compound & space group & method & magnetic moment [μB per formula unit] \\
\hline
Nb$_{2}$Mn$_{3}$Co & P6$_{3}$/mmc & r2SCAN & 0.00 \\